First-principles data

Formula; Space group; Functional; Calculated energy band gap [eV]
Bi3(O2)(PO4)3; C2, no. 5; hybrid DFT (HSE06); 4.55